First-principles data

At the r²SCAN level, LaNiIn4 (space group No. 63) shows a volume of the unit cell (24 atoms) of 551.8 Å³.
According to AM05, ZrGeC2 (space group No. 156) has a volume of the unit cell (4 atoms) of 56.42 Å³.
At the SevenNet-l3i5+D3(BJ) (machine-learned potential) level, corundum-type In2O3 shows a volume of the unit cell (hexagonal axes) of 391.2 Å³, a number of formula units Z of 6 and a volume per atom of 13.04 Å³.
According to PBE, Sr2Os3B5 (space group No. 5) has a volume of the unit cell (20 atoms) of 296.0 Å³.
At the r²SCAN level, Ba3AgCdS3F3 (space group No. 21) shows a volume of the unit cell (Z = 4) of 994.8 Å³ and a volume per atom of 22.61 Å³.
According to r²SCAN, Hg4SeF6 (space group No. 227) has a volume of the unit cell of 1544 Å³ and a number of atoms in the cell of 88.
According to r²SCAN, Li7Rh6In3 (space group No. 166) has a volume of the unit cell (hexagonal axes) of 688.3 Å³ and a number of atoms in the cell of 48.
At the PET-MAD-S 1.6 (machine-learned potential) level, VNbCSi (space group No. 160) shows a volume of the unit cell (hexagonal axes, 12 atoms) of 153.1 Å³.
According to rev-vdW-DF2, Ca2ClFAt2 (space group P-4m2) has a volume of the unit cell of 176.1 Å³, a number of atoms in the cell of 6 and a volume per atom of 29.34 Å³.
According to PET-OMat-S (machine-learned potential), RhB (space group P63/mmc) has a volume of the unit cell (4 atoms) of 40.97 Å³ and a volume per atom of 10.24 Å³.
According to GFN1-xTB (tight binding), In3P2As (space group No. 71) has a volume of the unit cell (Z = 2) of 236.6 Å³.
According to LDA, ZrSnS3 (space group No. 62) has a volume of the unit cell (Z = 4) of 444.8 Å³.
At the WC level, AuCd2SnBi (space group No. 156) shows a volume of the unit cell (Z = 1) of 127.8 Å³.
According to r²SCAN, CuCd (space group No. 221) has a volume of the unit cell of 31.37 Å³ and a number of atoms in the cell of 2.
According to r²SCAN, Be(OH)F (space group Pmn21) has a volume of the unit cell (8 atoms) of 62.48 Å³.
According to r²SCAN, MoFeP (space group Pnma) has a volume of the unit cell (12 atoms) of 143.3 Å³.
According to optB88-vdW, Zn (space group R-3m) has a volume of the unit cell (hexagonal axes) of 42.93 Å³, a number of atoms in the cell of 3 and a volume per atom of 14.31 Å³.
According to r²SCAN+rVV10, TiRu2P3 (space group No. 11) has a volume of the unit cell (Z = 4) of 337.7 Å³.
According to r²SCAN+rVV10, AgAl2AsTe2 (space group I-4m2) has a volume of the unit cell of 330.8 Å³ and a number of atoms in the cell of 12.
At the PBE+U level, CuMn5O8 (space group No. 119) shows a volume of the unit cell (28 atoms) of 320.6 Å³.
At the PBEsol level, CoPd2Pt4 (space group No. 160) shows a volume of the unit cell (hexagonal axes) of 301.0 Å³, a number of atoms in the cell of 21 and a volume per atom of 14.33 Å³.
At the PBEsol level, Mo2Si3C5 (space group Imm2) shows a volume of the unit cell of 226.6 Å³ and a number of atoms in the cell of 20.
According to PBEsol, rock-salt ZnS has a volume of the unit cell (8 atoms) of 126.4 Å³.
According to r²SCAN, TaMo (space group Cmmm) has a volume of the unit cell of 201.0 Å³ and a number of atoms in the cell of 12.